CaLaMnMoO6 [Pc] was studied in r2SCAN+U, where its root-mean-square displacement of manganese atoms along a at 298 K equals 0.079 Å, its rms displacement of Mn along the b axis at 298 K equals 0.074 Å, its rms thermal displacement of Mn atoms parallel to c at 298 K equals 0.073 Å, its root-mean-square displacement of molybdenum atoms along a at 298 K equals 0.063 Å, its rms displacement of Mo along the b axis at 298 K equals 0.062 Å and its rms thermal displacement of Mo atoms parallel to c at 298 K equals 0.065 Å.

Within r2SCAN+U, monoclinic FrNp2F8 [C2/m] is found to have a volume magnetization μ0M of 0.44 T and a DOS spin polarization at EF of 100 %.